Simulation summary

Calculations on HfN/HfO₂ (2.4 nm)/SiO₂ (0.7 nm) with 3 N in the oxygen plane with VASP (PBE) yield a threshold voltage (Vt) of -0.415 V and an EWF of 3.80 eV.